Simulation summary

Q: What does r²SCAN+rVV10 give for β-PbO (Pbcm) (at 300 K)?
A: The third-order force as a percentage of the second-order force for classical thermal displacements is 18, the percentage contribution of four-phonon processes to the scattering of heat-carrying phonons is 10 and the percent of lattice heat conduction due to interband phonon tunneling is 7.

Task: estimate the HSE06 hybrid DFT result for RuMoS4Cl (P4/nmm).
Answer: density of states within about 0.4 eV of the Fermi energy 0.452 states/eV per atom

Task: estimate the DFT (PBEsol) result for KCoSe2 (R3m).
Answer: frequency of the lowest Γ-point optical mode (negative values denote imaginary frequencies) 101.5 cm-1

Q: What does r2SCAN meta-GGA give for Mg3Y4Co2 (P2/m) (+1.5% uniaxial deformation along [100], cell otherwise fixed)?
A: The density of states within about 0.2 eV of the Fermi energy is 0.779 states/eV per atom, the energy relative to the unstrained structure is 0.956 meV/atom and the uniaxial stress (tension positive) is 0.918 GPa.

Task: estimate the r2SCAN meta-GGA result for Sr2Ga3Al4Ge (P-4m2).
Answer: strontium 4d density of states at the Fermi energy per eV per strontium atom 0.14, gallium 4s density of states at the Fermi energy per eV per gallium atom 0.035, gallium 4p density of states at the Fermi energy per eV per gallium atom 0.21, aluminum 3p density of states at the Fermi energy per eV per aluminum atom 0.12, germanium 4s density of states at the Fermi energy per eV per germanium atom 0.073 and germanium 4p density of states at the Fermi energy per eV per germanium atom 0.20

Q: What does r2SCAN meta-GGA give for Y3RhIr2Zn2In (Amm2)?
A: The ρλ along the worst axis is 22.2 ×10⁻¹⁶ Ω m².

Task: estimate the r²SCAN+rVV10 result for CuCdCl4·4H2O (P-1).
Answer: convex hull distance ΔE_hull 0.0 meV/atom, cohesive energy of the solid 3.36 eV/atom and calculated density 2.93 g/cc

Q: What does r2SCAN meta-GGA give for CaSc2Pd9 (R-3m)?
A: The calcium 3d density of states at the Fermi energy per eV per calcium atom is 0.20, the scandium 3d density of states at the Fermi energy per eV per scandium atom is 0.54 and the palladium 4d density of states at the Fermi energy per eV per palladium atom is 0.67.